Compound & Space group & Method & Unit cell volume (Z = 4) [Å³] \\
\hline
Sc2SnSb & Cmcm & MACE-MPA-0 (machine-learned potential) & 394.9 \\